Rb2NaHgF6 [I4/mmm, no. 139]
functional: DFT-r2SCAN
CBM effective mass: 2.30 m₀

BiInSe3 [Cmc21, no. 36]
functional: r2SCAN+rVV10
CBM effective mass: 0.32 m₀